Task: estimate the DFT-r2SCAN result for CsCaAsO4 (P21/m).
Answer: number of electrons in occupied 2p states per O atom 5.1 and barycentre of the filled part of the O 2p band referenced to the valence band edge E_v -1.60 eV

Q: What does DFT-r2SCAN give for Nb₇Ta₅ (Cmmm, #65)?
A: The position of the reflectivity dip is 580 nm and the dip reflectivity R_dip is 46 %.

Q: What does r²SCAN with spin–orbit coupling give for mobile holes (h⁺) in Lu₂O₇Si₂ (P4₃2₁2, #96) (remark: The holes are so heavy that they may hop rather than move in bands, which the calculation assumes)?
A: The highest power factor normalised by the relaxation time at room temperature is 10 ×10¹⁰ W/(m K² s), the highest power factor normalised by the relaxation time at 600 K is 10 ×10¹⁰ W/(m K² s) and the highest power factor normalised by the relaxation time at 900 K is 8.8 ×10¹⁰ W/(m K² s).

Task: estimate the r²SCAN+rVV10 result for Cs₂MnS₄Si (Fddd, #70).
Answer: energy above the ground-state hull 13 meV atom⁻¹, E_coh 4.05 eV atom⁻¹ and volumetric mass density 3.30 g cm⁻³

Task: estimate the DFT-r2SCAN result for cubic perovskite NaO₃Ta.
Answer: shear elastic modulus 122 GPa, modulus of elasticity 307 GPa, Poisson coefficient 0.26, volumetric mass density 6.82 g cm⁻³, bulk modulus under hydrostatic loading 213 GPa and Ranganathan–Ostoja-Starzewski anisotropy index 0.94
In experiments on NaO3Ta (perovskite type, Pnma), the density is 7.119 g/cm³ (X-ray cell volume).

Q: What does r²SCAN+rVV10 give for O₃Ru (P2₁, #4)?
A: The mean atomic volume is 14.6 Å^3/atom.

Q: What does DFT-r2SCAN give for V2GaAl2 (C2/c)?
A: The unscreened plasma frequency is 1.58 eV, the root-mean-square Fermi velocity is 1.86 ×10⁵ m/s, the electrical resistivity times electron MFP is 40.4 ×10⁻¹⁶ Ω m², the minimum plasma frequency is 1.50 eV, the maximum plasma frequency is 1.73 eV and the ρ_0λ along the best axis is 36.1 ×10⁻¹⁶ Ω m².

Q: What does DFT-HSE06 give for Tl2ThCl6 (P21/c)?
A: The theoretical bandgap energy is 5.20 eV.